Q: What does DFT-HSE06 give for Cs4NaPbNS3 in P-1?
A: The cell volume is 731.0 Å³, the number of formula units Z is 2 and the volume per atom is 36.55 Å³.

Q: What does DFT (LDA) give for Fe3WCo2Ni2 in Cmm2?
A: The cell volume V is 171.4 Å³ and the number of atoms in the cell is 16.

Task: estimate the DFT-r2SCAN result for M'-type lutetium tantalate.
Answer: unit cell volume (Z = 2) 143.5 Å³

Task: estimate the OFR2 result for AsIn2P5Sb2 in I-4m2.
Answer: unit-cell volume 480.3 Å³ and number of formula units Z 2